Simulation summary

We ran GGA-PBEsol on Be3CdS2Te2 (Pm) and found that its shear sound speed (polycrystalline) is 2.694 km/s and its θ_D^el is 326.4 K. We ran SevenNet-l3i5 (machine-learned potential) on BiAl5As2Se3 (Pmm2) and found that its shear sound speed (polycrystalline) is 2.039 km/s and its θ_D^el is 226.2 K. When TlLaS2 (Imma) is calculated with GGA-PBEsol, the shear sound speed (polycrystalline) is 1.890 km/s and the θ_D^el is 209.7 K.